## omega-phase Ti
LDA results
cell volume V: 47.61 Å³
number of atoms in the cell: 3
volume per atom: 15.87 Å³

## K2Hg3Ge2S8 (space group C2)
PBE results
unit cell volume (Z = 2): 842.4 Å³

## Ta2O5 (space group Pmmn)
SevenNet-0 (machine-learned potential) results
volume of the conventional unit cell (14 atoms): 198.1 Å³
volume per atom: 14.15 Å³

## HfCrAl6 (space group P4/mmm)
PBEsol results
volume of the unit cell (Z = 1): 124.4 Å³